DFT results

Task: estimate the r2SCAN+rVV10 result for R-3m Pt3Te4(0001) on Pnma YF3(101).
Answer: shortest nearest-neighbor distance across the interface 3.03 Å and interfacial dipole energy -0.32 eV

Task: estimate the r2SCAN+rVV10 result for PdAs2(100) (Pa-3) on CdZnTe2(100) (P-4m2) [zincblende (110)].
Answer: shortest nearest-neighbor distance across the interface 2.44 Å and interfacial dipole energy 0.167 eV

Task: estimate the r2SCAN+rVV10 result for NbSb2(10-1) (C2/m) on NdGaO3(110) (Pnma).
Answer: shortest nearest-neighbor distance across the interface 2.05 Å and interfacial dipole energy 1.11 eV

Q: What does r2SCAN+rVV10 give for CoSi(100) (P213) on Mg3NF3(100) (Pm-3m)?
A: The shortest nearest-neighbor distance across the interface is 2.12 Å and the interfacial dipole energy is 1.74 eV.

Task: estimate the r2SCAN+rVV10 result for P-3m1 ZrTe2(0001) on P4mm PbTiO3(100).
Answer: shortest nearest-neighbor distance across the interface 3.18 Å and interfacial dipole energy -0.101 eV

Task: estimate the r2SCAN+rVV10 result for Fm-3m Au(111) on Fm-3m Mg2Sn(111).
Answer: shortest nearest-neighbor distance across the interface 2.56 Å and interfacial dipole energy 2.05 eV